First-principles data

| Compound | Symmetry | System | Method | Result |
|---|---|---|---|---|
| Zn2Na2O3 | P21/c | electrons | HSE06+SOC | S at carrier concentration 1e+18 cm⁻³ and T = 600 K -434 uV/K; S at carrier concentration 1e+19 cm⁻³ and T = 600 K -241 uV/K; S at carrier concentration 1e+20 cm⁻³ and T = 600 K -87 uV/K |
| chalcopyrite SnBeAs2 | I-42d | substitutional Cr impurity at the Sn site | r2SCAN with HSE06 band edges | (0/-) charge transition level above the VBM 0.53 eV; (0/-) charge transition level below the CBM 0.80 eV; (-/2-) charge transition level above the VBM 1.25 eV; (-/2-) charge transition level below the CBM 0.09 eV |